First-principles data

Crystal, Symmetry, Case, measured, Theory, Remark, Result
Ba3Lu2Se6, I4/mmm, -, -, GGA-PBEsol, -, softest optical mode frequency at q = 0 (negative if unstable) 19.63 cm^-1
monoclinic MoO2(10-1) contact to hexagonal Si3N4(10-10), -, -, -, r²SCAN+rVV10 with HSE06 band edges, this method failed a lab check: a barrier's change between two metals on one substrate, φ_Bn 4.28 eV; φ_Bp 1.51 eV
"face-centered cubic Au(110)/rhombohedral KLaO2(0001) interface, coincidence cell 4", -, -, -, r²SCAN+rVV10, -, shortest film–substrate distance 3.21 angstrom; interfacial dipole shift 3.21 eV
Cu4AgZn2, Immm, -, -, r²SCAN, -, average atomic basin volume of copper from Bader analysis 12.0 Å³; average atomic basin volume of silver from Bader analysis 17.8 Å³; average atomic basin volume of zinc from Bader analysis 13.3 Å³
InSe(0001) [P63/mmc]/cubic Si(111) interface, -, -, -, r²SCAN+rVV10, -, shortest film–substrate distance 2.31 angstrom
KNa2H3, Immm, -, -, r²SCAN+D4, -, static dielectric constant 11.0
Ti4Ru3Ga, P4/mmm, -, -, r²SCAN, -, unscreened free-electron (Drude) plasma energy 2.80 eV; smallest principal value of unscreened ħω_p 2.28 eV; lowest plasmon excitation energy 13.76 eV; percentage of solar radiation absorbed by an opaque slab 43 %; daylight transmittance of a 10 nm film 13 %; hyperbolic window width 0.00 eV
fayalite (iron orthosilicate), -, -, "ordered moment 3.88 μB (fayalite, for Fe, 10 K, M1 site, canted, neutron diffraction)", r²SCANh, -, spin magnetic moment μ_S on the iron atom 3.47 μ_B
KP (potassium monophosphide), P212121, p-type transport, -, HSE06 with spin–orbit coupling, -, Seebeck coefficient S at T = 300 K and doping concentration 1e+18 cm⁻³ 563 μV/K; Seebeck coefficient S at T = 300 K and doping concentration 1e+19 cm⁻³ 366 μV/K; Seebeck coefficient S at T = 300 K and doping concentration 1e+20 cm⁻³ 180 μV/K; Seebeck coefficient S at T = 300 K and doping concentration 1e+21 cm⁻³ 63 μV/K
Cu3P11, Cm, -, -, r²SCAN, -, VB1–VB2 splitting 0.23 eV
ZnHf3N2, P63/mmc, -, -, r²SCAN, -, ⟨q_Bader⟩(Zn) -1.14 e; ⟨q_Bader⟩(Hf) 1.72 e; ⟨q_Bader⟩(N) -2.00 e
BaAu2Zn5, Immm, -, -, r²SCAN, -, real permittivity ε′ at 633 nm -16; ε_2 at 633 nm 23